First-principles data

According to r2SCAN meta-GGA, ScIrCoSn intermetallic (F4̄3m) has a unit cell volume (Z = 4) of 257.3 Å³.
According to DFT (PBEsol), hafnium copper fluoride (HfCuF₆) (R3̄) has a unit cell volume (hexagonal axes) of 352.0 Å³, a number of formula units Z of 3 and a volume per atom of 14.67 Å³.